According to MN15-L, NbIrSi [F-43m] has a hole mass (harmonic mean over directions) of 0.385 m_e.
At the LDA level, Rb₅BrI₄ [I4/mmm, No. 139] shows a hole mass (harmonic mean over directions) of 1.237 m_e.
According to PBEsol, SrTaSbO6 [P312] (remark: doubtful) has a hole mass (harmonic mean over directions) of 6.023 m_e.
At the r2SCAN level, KNa2Sc3Se6 [Cm] shows a hole mass (harmonic mean over directions) of 0.448 m_e, a highest zone-centre vibration of the computed cell of 291.6 cm⁻¹ and an energy of mixing from KScSe2 and NaScSe2 in the R3m structure of 12.25 meV/atom.
At the PBEsol level, Cd₃Zn₃Se₅Te [P3m1, No. 156] (+1.6% biaxial strain parallel to (0001)) (remark: doubtful: two programs disagree under PBEsol) shows a hole mass (harmonic mean over directions) of 0.308 m_e.
According to r2SCAN, InCrS₃ [Cmc2₁, No. 36] has a hole mass (harmonic mean over directions) of 0.665 m_e and a largest spin moment on one atom of 2.931 μB.
At the SCAN level, Ta₂NbAsO₁₀ [Cm, No. 8] (remark: doubtful) shows a hole mass (harmonic mean over directions) of 2.091 m_e.
At the r2SCAN level, Li2HgGeS2Se2 [Fmm2] (+2% biaxial strain in the (001) plane, other dimensions held) (remark: doubtful) shows a hole mass (harmonic mean over directions) of 1.146 m_e.
At the GLLB-SC level, SnGeSSe [Pm, No. 6] (shear strain of +2.25% between the [100] and [001] directions) shows a hole mass (harmonic mean over directions) of 0.833 m_e.
At the HSE12s level, RbK₃Cu₄O₄ [Imm2, No. 44] (remark: doubtful) shows a hole mass (harmonic mean over directions) of 0.963 m_e.
According to SCAN, cubic CsPbCl₃ [Pm3̄m, No. 221] (-3% biaxial strain parallel to (001)) has a hole mass (harmonic mean over directions) of 0.171 m_e, an energy relative to the unstrained cell of 15.84 meV/atom and a mean in-plane stress, positive in tension of -2.322 GPa.
According to TASK, GaSBr [Pmn2₁, No. 31] (remark: doubtful) has a hole mass (harmonic mean over directions) of 1.287 m_e.
According to SCAN, NaLiMgZrSe4 [P2/m] (-0.5% uniaxial strain along [100]) has a hole mass (harmonic mean over directions) of 0.486 m_e.
According to rev-vdW-DF2, W₂HfS₅Te [Cm, No. 8] (remark: doubtful: the gap is so narrow that the bands may be inverted) has a hole mass (harmonic mean over directions) of 1.843 m_e.
At the r2SCAN+D3(BJ) level, Cl [Pbca, No. 61] (pressure: 2 GPa) shows a hole mass (harmonic mean over directions) of 1.987 m_e.
According to BLYP+U+D4, MgZn3Se4 [Cc] has a hole mass (harmonic mean over directions) of 0.350 m_e and an energy relative to the Cm order with 42% unlike pairs of -0.628 meV/atom.